r²SCAN+rVV10 predicts that the tetragonal Pt8GaAs (123) surface in P4/m (remark: perhaps lowered by a distortion) has a surface energy of 1.42 J/m2.
r²SCAN gives the monoclinic HgWO4 (111) surface in C2/c (terminated by O over O and O) a tensile surface stress averaged over directions of 1.0 N/m.
DD-RSH-CAM gives a neutral sulfur monovacancy in trigonal Zr3SSe5 in P3m1 (36-atom host supercell) (remark: doubtful: the moment doesn't fit the electron count, so bands are partly filled on this k-mesh) a calculated widest gap near the Fermi level of 0.241 eV, a calculated gap between filled and empty levels of 0.000 eV, a net spin moment of the cell of 1.5 μB and a largest spin moment on one atom of 0.191 μB.
r²SCAN+rVV10 predicts that hexagonal CdZn15 in P-6m2 has a volume of 14.6 Å³/atom.
HSE06 gives triclinic RbV2MoO8 in P-1 a sizes of the largest moments within atomic spheres (Mo) of 0.47 μB.
PBEsol predicts that monoclinic MgHgSe2 in C2/m has a lowest optical phonon at the zone centre (negative if imaginary) of -35.54 cm⁻¹.
PBEsol gives tetragonal LaNi2P2 in I4/mmm a density of states within about 0.4 eV of the Fermi level of 0.435 states/eV per atom and a highest zone-centre vibration of the computed cell of 353.9 cm⁻¹.
r²SCAN gives orthorhombic La4Ni3Si in Pmm2 a permittivity at 633 nm (ε1) of 1.2 and a permittivity at 633 nm (ε2) of 22.
r²SCAN+rVV10 gives tetragonal Cu2MgSiTe4 in I-42m a bulk over shear modulus of 2.45, a longitudinal sound speed of 4.03 km/s, a transverse sound speed of 2.07 km/s, a mean sound speed of 2.32 km/s, a Debye temperature of 229 K and a minimum lattice thermal conductivity of 0.50 W/(m K).
r²SCAN gives NbGaF3 in Pm-3m a volume of 15.2 Å³/atom.
CCSD(T) embedded in RPA+ predicts that H migration by the interstitial mechanism in ZnO (wurtzite, charge +1) (remark: this method missed its lab check) has a migration barrier (in all three dimensions) of 0.75 eV.
r²SCAN gives Sr2Pt4SnAs3 in P-4m2 a plasma frequency of 4.23 eV, a rms Fermi velocity of 4.80 ×10⁵ m/s, a resistivity times mean free path of 14.6 ×10⁻¹⁶ Ω m², a lowest plasma frequency of 3.32 eV, a highest plasma frequency of 4.61 eV and a resistivity times mean free path along best axis of 12.6 ×10⁻¹⁶ Ω m².
r²SCAN+U predicts that monoclinic Ba3U2PuO9 in Cm has a mean electron effective mass of 1.90 m_e.
r²SCAN predicts that La4Cu2Au5 in P2/m has a states at Fermi level with spin-orbit coupling of 0.71 per eV per atom.
r²SCAN predicts that SrPdCu4 in F-43m has an interband ε2 (3 eV) of 9.9 and an interband ε2 (5 eV) of 5.5.
r²SCAN+U shifted to the HSE06 gap gives monoclinic MgCrF4 in C2/c a refractive index at 589 nm (at 53° from a) of 1.46, a refractive index at 589 nm (along b) of 1.47 and a refractive index at 589 nm (at 31° from c) of 1.48.